Computed values

HSE06 hybrid DFT run on orthorhombic La3NbO7 (No. 63) finished: unit-cell volume (44 atoms) = 655.6 Å³